First-principles data

indium gallium aluminum nitride In3GaAl2N6 (Cm) by DFT-PBEsol → conventional cell volume (Z = 4) 620.2 Å³
lanthanum aluminum oxide LaAlO3 (P3m1) by DFT-r2SCAN → unit cell volume (Z = 1) 67.39 Å³
SrScAg2Ga2 intermetallic (P-3m1) by DFT-r2SCAN → cell volume (6 atoms) 132.9 Å³, volume per atom 22.16 Å³
hafnium zirconium palladium arsenide Hf2ZrPd4As4 (I-42m) by DFT-r2SCAN → unit cell volume (22 atoms) 442.6 Å³
rubidium nickel fluoride Rb2NiF6 (Fm-3m) by DFT-PBEsol → cell volume 591.8 Å³, number of atoms in the cell 36
BiSbSe3 (Immm) by DFT-PBEsol → cell volume V (20 atoms) 520.3 Å³
Ni9In6Ga2Sn intermetallic (P6/mmm) by DFT-r2SCAN → unit-cell volume 294.8 Å³, number of formula units Z 1
CaAu intermetallic (Cmcm) by r2SCAN-L → unit-cell volume (8 atoms) 203.3 Å³, volume per atom 25.41 Å³
SnSO4 (Pnma) by DFT (LDA) → cell volume (24 atoms) 299.2 Å³
ordered ZnS0.5Se0.25Te0.25 (Fmm2) by DFT-PBEsol (remark: doubtful: it relaxed to a cell whose proportions differ from the given one's by over 8%) → conventional cell volume (32 atoms) 705.1 Å³
TiNi4Al3 intermetallic (I4/mmm) by MACE-MPA-0 (machine-learned potential) → volume of the conventional unit cell (Z = 2) 198.6 Å³
Ag2ScRuO5 (Pnma) by DFT-r2SCAN → unit cell volume 459.7 Å³, number of formula units Z 4
strontium silver gallium fluoride SrAg2GaF8 (P2/m) by DFT-r2SCAN → cell volume V 169.8 Å³, number of formula units Z 1
titanium tungsten niobium carbide TiWNbC2 (R3m) by DFT-PBEsol → volume of the conventional unit cell (hexagonal axes) 178.4 Å³, number of atoms in the cell 15
Li4GeO4 (P-1) by DFT-r2SCAN → unit-cell volume 164.5 Å³, number of formula units Z 2
barium manganese antimonide BaMn2Sb2 (P-3m1) by DFT-r2SCAN → unit cell volume 151.8 Å³, number of formula units Z 1, volume per atom 30.35 Å³
zirconium copper phosphide Zr6CuP2 (P-62m) by DFT (LDA) → unit cell volume 160.2 Å³, number of formula units Z 1, volume per atom 17.80 Å³
Ba3GeSe4 (Pm) by r2SCAN+rVV10 → unit cell volume 265.0 Å³, number of atoms in the cell 8
ZnAl2O4 spinel (Fd-3m) by MS2 → unit cell volume 526.4 Å³, number of atoms in the cell 56
ordered Ge0.5Si0.5O2 (P6_3) by MACE-MPA-0 (machine-learned potential) → volume of the unit cell (12 atoms) 206.1 Å³, volume per atom 17.18 Å³
K2LiV5O14·5H2O (P-1) by DFT-r2SCAN → unit cell volume (74 atoms) 785.1 Å³
KAu(BrO3)4 (P1) by DFT-r2SCAN → cell volume V 301.5 Å³, number of formula units Z 1
LaRu2GeP (I4mm) by DFT-r2SCAN → cell volume 179.4 Å³, number of atoms in the cell 10
CsRbInBr5 (Pmmm) by DFT-PBEsol → cell volume 311.4 Å³, number of formula units Z 1
dmitryivanovite (CaAl2O4) by r2SCANh → unit cell volume 695.0 Å³, number of atoms in the cell 56
cadmium zinc oxide CdZn5O6 (P3m1) by DFT-PBE → cell volume 157.3 Å³, number of formula units Z 1, volume per atom 13.10 Å³
ZrCoGeH (P4/nmm) by DFT-r2SCAN → conventional cell volume 96.00 Å³, number of formula units Z 2
Na2CdGeSe3S (Cm) by vdW-DF3-opt1 → volume of the unit cell (Z = 2) 367.3 Å³, volume per atom 22.95 Å³
sodium cerium neptunium sulfide Na4Ce3NpS8 (R-3m) by DFT-r2SCAN → unit cell volume (hexagonal axes) 1186 Å³, number of formula units Z 3
V2O5 (Fdd2) by DFT-r2SCAN → unit cell volume (Z = 8) 1023 Å³, volume per atom 18.26 Å³
zirconium titanium niobium nitride Zr2Ti4NbN7 (R-3m) by PET-OMAD-S (machine-learned potential) → cell volume V (hexagonal axes) 426.8 Å³, number of formula units Z 3, volume per atom 10.16 Å³
CuNiAl (P3m1) by MS-B86bl → unit-cell volume (6 atoms) 74.45 Å³